When Cs4GeSe4 (P42/nmc, no. 137) is calculated with r²SCAN+rVV10, the cell volume is 719.6 Å³ and the number of formula units Z is 2.
We ran DFT (PBE) on rock-salt NTi (Fm-3m, no. 225) and found that its unit-cell volume (8 atoms) is 76.62 Å³ and its volume per atom is 9.577 Å³.